{"compound": "BaYAgSe3", "space_group": "Cmcm", "method": "r2SCAN meta-GGA", "computed band gap [eV]": 1.68}